Computed values

Crystal; Symmetry; Method; Unscreened Drude ħω_p [eV]; Energy of the lowest plasmon mode [eV]; Absorptance averaged over the solar spectrum in the opaque limit [%]; Visible transmittance T_vis at a film thickness of 10 nm [%]; Average imaginary part of the interband relative permittivity (800–2500 nm)
TiCoRuGe; F-43m, no. 216; r2SCAN meta-GGA; 2.91; 19.09; 51; 22; 15